Calculated properties

DFT-LDA predicts that double perovskite Cs2AgTlCl6 (remark: doubtful: it includes the strain energy of another functional's geometry) has a ΔH$_f$ of -1.44 eV atom⁻¹. r2SCAN meta-GGA predicts that NdTm3S6 [P21/m] has a ΔH$_f$ of -2.42 eV atom⁻¹. GGA-PBEsol gives Mg2LaAgF8 [I4/mmm] a ΔH$_f$ of -3.13 eV atom⁻¹. r2SCAN meta-GGA predicts that YScNi2 [Amm2] has a ΔH$_f$ of -0.38 eV atom⁻¹. r2SCAN meta-GGA gives Rb2BaOsO6 [C2/m] a ΔH$_f$ of -1.79 eV atom⁻¹. HSE06+D3 predicts that PbVO3Cl [Pnma] has a ΔH$_f$ of -1.93 eV atom⁻¹. r2SCAN+rVV10 gives Rb3ScSb2Se6 [C2/m] a ΔH$_f$ of -1.14 eV atom⁻¹. r2SCAN+SOC predicts that BaHfP$_2$ [R-3m] has a ΔH$_f$ of -1.32 eV atom⁻¹.